1. Ge₅Te₆ (#166): r²SCAN with spin-orbit coupling signed inversion gap at the r2SCAN level (positive if normal, negative if inverted) -0.38 eV